Formula, Space group, Case, Functional, Result
hexagonal CaAs, P-62m, "As vacancy, 4h (1/3, 2/3, z) site with z = 0.22", DFT-HSE06, transition level above valence band (+1/0) 0.37 eV; transition level below conduction band (+1/0) 0.02 eV
cubic Ti2NbMo, F-43m, -, DFT-r2SCAN, reflectance (450 nm) 50 %; reflectance (550 nm) 54 %; reflectance (633 nm) 57 %; reflectance (650 nm) 57 %